DFT results

1. tetragonal Ti-Cu-Zn compound TiCuZn₂ (#123): r²SCAN colour CIELAB (L*) 74, colour CIELAB (a*) 4, colour CIELAB (b*) -1, colour CIELAB (C*) 4
2. monoclinic RbBSe₃ (#14): r²SCAN calculated band gap 1.89 eV
3. cubic barium calcium molybdenum oxide (Ba₂CaMoO₆) (#225): r²SCAN mean electron effective mass 0.96 electron masses
4. K2Li4SbAs (Pmm2): HSE calculated band gap 1.29 eV
5. triclinic Hg₈Cd₇NbTe₈Se₈ (#1): r2SCAN+rVV10 bulk modulus 43 GPa
6. orthorhombic Ca-Ru-Ga compound Ca₃Ru₂Ga₉ (#71): r²SCAN reflectance (450 nm) 51 %, reflectance (550 nm) 51 %, reflectance (633 nm) 52 %, reflectance (650 nm) 51 %
7. tetragonal Ru-Fe-Co-Ga compound RuFeCoGa (#129): HSE03 net magnetic moment 1.26 μB per atom
8. Ta2TiCo9 (P-3m1), -1.5% biaxial strain in the (0001) plane: PET-MAD-S 1.6 (machine-learned potential) volume 11.2 Å³ per atom
9. monoclinic Ba₂HgAsSb (#11): BLYP (remark: doubtful: the gap is so narrow that the bands may be inverted) mean electron effective mass 0.08 electron masses
10. rhombohedral magnesium molybdenum oxide (Mg₃MoO₆) (#146), hole carriers: HSE06 + SOC Seebeck coefficient at 600 K (doping 1e+18 per cm³) 806 μV/K, Seebeck coefficient at 600 K (doping 1e+19 per cm³) 608 μV/K, Seebeck coefficient at 600 K (doping 1e+20 per cm³) 411 μV/K, Seebeck coefficient at 600 K (doping 1e+21 per cm³) 224 μV/K
11. Ag2CdSiTe2Se2 (C2): r2SCAN + SOC (remark: The undoped crystal's own electrons and holes change the coefficient by 10 μV/K or more up to 10¹⁹ per cm³ at 900 K, and the second set's often at heavier doping and lower temperature too. Those values hang on the gap, and on giving electrons and holes the same relaxation time. r2SCAN usually makes a gap too narrow. HSE06 gives these bands a gap of 1.18 eV) undoped Seebeck coefficient with scattering by density of states (600 K) -612 μV/K, undoped Seebeck coefficient with scattering by density of states (900 K) -394 μV/K
12. trigonal tantalum chromium gallium carbide (TaCrGaC) (#164): r²SCAN mean spins with what they induce (Cr) 2.26 μB
13. monoclinic In₅AlAs₃Sb₃ (#6), Zn_In center (site 4 of 5), substituted fraction x = 1/10: HSE substitution energy 0.66 eV
14. hexagonal lanthanum manganese germanide (LaMnGe₃) (#194): r²SCAN colour CIELAB (L*) 78, colour CIELAB (a*) 2, colour CIELAB (b*) -1, colour CIELAB (C*) 2
15. fully lithiated graphite (LiC₆): r²SCAN daylight through a 10 nm film 92 %, width of hyperbolic range 1.09 eV, mean interband ε2 from 800 to 2500 nm 0.91
16. Cs2Cr(SO4)2·6H2O (P21/c), (10-2) surface, ending in 2 H over O, from the bulk band edges: HSE surface electron affinity 0.31 eV
17. triclinic silver bismuth fluoride (Ag₆BiF₁₂) (#2): r²SCAN energy above hull 30 meV/atom, cohesive energy 3.10 eV/atom, density 6.17 g/cm³, formation energy with spin-orbit coupling -1.492 eV/atom
18. hexagonal rubidium vanadium bromide (RbVBr₃) (#194): DFT-LDA (remark: not the ground state) calculated band gap 0.16 eV
19. trigonal Y₉Al₃SO₂ (#164): DFT-LDA calculated band gap 0.00 eV
20. triclinic AgBi₆O₄(AsO₄)₄ (#2): r²SCAN energy above hull 0.0 meV/atom, cohesive energy 4.08 eV/atom, density 7.34 g/cm³, formation energy with spin-orbit coupling -1.244 eV/atom
21. Ti3TcRh2 (P4/mmm): r²SCAN mean interband ε2 from 800 to 2500 nm 31
22. tetragonal Zr-Ni-In compound Zr₂NiIn₅ (#136): r²SCAN elastic constant (C11) 151 GPa, elastic constant (C12) 53.6 GPa, elastic constant (C13) 65.0 GPa, elastic constant (C33) 149 GPa, elastic constant (C44) 62.3 GPa, elastic constant (C66) 41.7 GPa
23. triclinic cobalt tantalum selenide (Co₃Ta₄Se₁₂) (#2): r2SCAN+rVV10 net spin moment (with spin-orbit coupling) 1.00 μB per formula unit
24. Ba2HFCl2 (P-4m2): GGA-PBEsol lowest optical phonon at the zone centre (negative if imaginary) 81.83 cm⁻¹, mean electronic relative permittivity 3.445, long-wavelength refractive index (mean over directions) 1.856, birefringence (extraordinary less ordinary index) -0.003
25. tetragonal platinum palladium silicide (PtPdSi₄) (#123), P = 5 GPa: HISS lowest optical phonon at the zone centre (negative if imaginary) 80.65 cm⁻¹
26. cubic ordered ZnTe₀.₇₅Se₀.₂₅ (#215), hole carriers: HSE06 + SOC highest power factor over relaxation time (300 K) 5.8 ×10¹⁰ W/(m K² s), highest power factor over relaxation time (600 K) 17 ×10¹⁰ W/(m K² s), highest power factor over relaxation time (900 K) 33 ×10¹⁰ W/(m K² s)
27. orthorhombic Ba-Mg-In compound BaMg₆In₆ (#71): r²SCAN width of hyperbolic range 0.00 eV, mean interband ε2 from 800 to 2500 nm 63
28. wurtzite ZnO (P63mc), Mg on Zn's site next to a vacancy of Zn: r²SCAN binding energy (positive if they attract) (Mg_Zn(0) + v_Zn(+1) → Mg_Zn–v_Zn(+1)) -0.04 eV, binding energy (positive if they attract) (Mg_Zn(0) + v_Zn(0) → Mg_Zn–v_Zn(0)) -0.03 eV, binding energy (positive if they attract) (Mg_Zn(0) + v_Zn(-1) → Mg_Zn–v_Zn(-1)) -0.02 eV, binding energy (positive if they attract) (Mg_Zn(0) + v_Zn(-2) → Mg_Zn–v_Zn(-2)) 0.00 eV
29. orthorhombic indium oxide (#60), +0.75% [010] uniaxial strain: r2SCAN+D4 static dielectric constant 13.4
30. monoclinic barium vanadium oxide (Ba₃V₄O₁₃) (#15), hole carriers: r2SCAN + SOC (remark: The holes are so heavy that they may hop rather than move in bands, which the calculation assumes) Seebeck coefficient at 300 K (doping 1e+18 per cm³) 759 μV/K, Seebeck coefficient at 300 K (doping 1e+19 per cm³) 561 μV/K, Seebeck coefficient at 300 K (doping 1e+20 per cm³) 362 μV/K, Seebeck coefficient at 300 K (doping 1e+21 per cm³) 155 μV/K
31. trigonal titanium vanadium iodide (TiVI₆) (#162): r2SCAN+U+rVV10 quadrupole coupling size (V) 0.609 MHz, highest NQR line (V) 0.131 MHz, field gradient Vzz (I) -31.0 ×10²¹ V/m², field gradient's asymmetry (I) 0.67, quadrupole coupling size (I) 515 MHz, highest NQR line (I) 144 MHz
32. La6AsS5 (C2/m): r2SCAN+rVV10 permittivity at 633 nm (ε1) -0.78, permittivity at 633 nm (ε2) 1.7